First-principles data

Compound	Symmetry	Method	Remark	Result
Bi₂Ga₂Y₅	Cmce, No. 64	r²SCAN+rVV10	-	unit cell volume 982.4 Å³; number of atoms in the cell 36
N₃NaSr₂Zn₂	I4/mmm, No. 139	r2SCAN	-	unit cell volume 290.7 Å³; number of atoms in the cell 16
double perovskite strontium yttrium niobate	-	PBEsol	-	unit cell volume (20 atoms) 277.0 Å³
SrMg4Sn3	P4/mmm	r2SCAN	-	unit cell volume (8 atoms) 217.9 Å³
GeMgSc	P6₃/mmc, No. 194	r2SCAN	-	unit cell volume (Z = 2) 113.4 Å³; volume per atom 18.90 Å³
IrLaO₄	P2₁/c, No. 14	MACE-MPA-0 (machine-learned potential)	-	unit cell volume (24 atoms) 326.8 Å³
Pt3Bi2	P-3m1	PET-OMAD-S (machine-learned potential)	-	unit cell volume (Z = 1) 107.2 Å³; volume per atom 21.45 Å³
MgBr₂ (magnesium bromide)	P3̄m1, No. 164	B3LYP	it relaxed far from the starting structure	unit cell volume 140.9 Å³; number of formula units Z 1
β-MgPd₃	Pm3̄m, No. 221	PBE	-	unit cell volume (Z = 1) 62.58 Å³
BaCaS₃Zn	Cmcm, No. 63	r2SCAN	-	unit cell volume 592.1 Å³; number of atoms in the cell 24
BiIn₄Te₂	I4₁/amd, No. 141	r²SCAN+rVV10	-	unit cell volume 905.8 Å³; number of formula units Z 4
Am₃NaO₆Ta	R3̄c, No. 167	r2SCAN	-	unit cell volume (hexagonal axes, Z = 6) 932.6 Å³; volume per atom 14.13 Å³
cubic cesium lead bromide	Pm3̄m, No. 221	CHGNet 0.3.0 (machine-learned potential)	-	unit cell volume 219.0 Å³; number of formula units Z 1; volume per atom 43.79 Å³
TiMo3C2N2	P3m1	MACE-MPA-0 (machine-learned potential)	-	unit cell volume 81.36 Å³; number of formula units Z 1
GeNiTi half-Heusler	-	SevenNet-0+D3(BJ) (machine-learned potential)	-	unit cell volume 177.1 Å³; number of formula units Z 4
InF (indium monofluoride)	Fm3̄m, No. 225	SCAN	-	unit cell volume (8 atoms) 163.0 Å³